Calculated properties

Ag2SiTe3 (#9) by r2SCAN + SOC => depth of the split-off band below the valence-band maximum 0.54 eV, spin splitting ΔEVB 25 meV, valence-band spin-splitting constant 0.73 eV Å, magnitude of the conduction-band spin splitting 14 meV, k-linear conduction-band spin-splitting coefficient 0.61 eV Å
Y2S3 (#167) by r2SCAN + SOC => depth of the split-off band below the valence-band maximum 0.11 eV, spin splitting ΔEVB 0.00 meV, valence-band spin-splitting constant 0.00 eV Å, magnitude of the conduction-band spin splitting 0.00 meV, k-linear conduction-band spin-splitting coefficient 0.00 eV Å
LaYZr2O7 (#74) by r2SCAN + SOC => depth of the split-off band below the valence-band maximum 0.076 eV, spin splitting ΔEVB 0.00 meV, valence-band spin-splitting constant 0.00 eV Å, magnitude of the conduction-band spin splitting 0.00 meV, k-linear conduction-band spin-splitting coefficient 0.00 eV Å
Cd3ZnTe4 (I-42m) by r2SCAN + SOC => depth of the split-off band below the valence-band maximum 0.84 eV, spin splitting ΔEVB 0.00 meV, magnitude of the conduction-band spin splitting 0.00 meV
carobbiite (KF) by r2SCAN + SOC => depth of the split-off band below the valence-band maximum 0.063 eV, spin splitting ΔEVB 0.00 meV, valence-band spin-splitting constant 0.00 eV Å, magnitude of the conduction-band spin splitting 0.00 meV, k-linear conduction-band spin-splitting coefficient 0.00 eV Å
Ba2HfZrSe6 (#225) by r2SCAN + SOC => depth of the split-off band below the valence-band maximum 0.22 eV, spin splitting ΔEVB 0.00 meV, valence-band spin-splitting constant 0.00 eV Å, spin-orbit split-off energy of the conduction band 0.13 eV, magnitude of the conduction-band spin splitting 0.00 meV
LiCu3HfSe4 (#215) by r2SCAN + SOC => depth of the split-off band below the valence-band maximum 0.032 eV, spin splitting ΔEVB 0.00 meV, magnitude of the conduction-band spin splitting 0.00 meV
Ag2SO4 (Fd-3m) by r2SCAN + SOC => depth of the split-off band below the valence-band maximum 0.084 eV, spin splitting ΔEVB 0.00 meV, valence-band spin-splitting constant 0.00 eV Å, magnitude of the conduction-band spin splitting 0.00 meV, k-linear conduction-band spin-splitting coefficient 0.00 eV Å
CdGaAlTe4 (#82) by r2SCAN + SOC => depth of the split-off band below the valence-band maximum 0.82 eV, spin splitting ΔEVB 0.00 meV, magnitude of the conduction-band spin splitting 0.00 meV, k-linear conduction-band spin-splitting coefficient 0.16 eV Å